Calculated properties

In4GaP2Sb3 (R3m)
functional: PBEsol
unit cell volume (hexagonal axes): 887.5 Å³
number of formula units Z: 3

Ba2ZrS4 (I4/mmm)
functional: PBEsol
volume of the conventional unit cell (14 atoms): 381.2 Å³

GeSc₂Te₄ (I4̄m2)
functional: PBEsol
cell volume (14 atoms): 391.1 Å³

Y₃ZnIn₂ (P3̄m1)
functional: r2SCAN
unit-cell volume: 303.4 Å³
number of formula units Z: 2
volume per atom: 25.28 Å³

zinc-blende InAs (F-43m)
functional: r2SCAN
unit cell volume: 228.0 Å³
number of atoms in the cell: 8

KAuSeS (I4/m)
functional: PBEsol
cell volume: 821.4 Å³
number of atoms in the cell: 32

Cd₅BeS₅Te (P3m1)
functional: PBEsol
conventional cell volume (12 atoms): 293.5 Å³
volume per atom: 24.46 Å³

AuAlSe₂ (R3̄m)
functional: r2SCAN+rVV10
volume of the unit cell (hexagonal axes): 270.4 Å³
number of formula units Z: 3

B₄Al₄P₆SbAs (Imm2)
functional: r2SCAN
volume of the unit cell: 544.1 Å³
number of formula units Z: 2
volume per atom: 17.00 Å³

Sr₂Al₂O₅ (Pca2₁)
functional: r2SCAN
unit cell volume: 495.4 Å³
number of atoms in the cell: 36
volume per atom: 13.76 Å³

Cd₅ZnSe₂S₂Te₂ (Cm)
functional: Stillinger-Weber (force field)
cell volume V (Z = 2): 666.0 Å³

BaCd₂Sb₂ (Fmmm)
functional: PBEsol
volume of the conventional unit cell: 591.2 Å³
number of atoms in the cell: 20
volume per atom: 29.56 Å³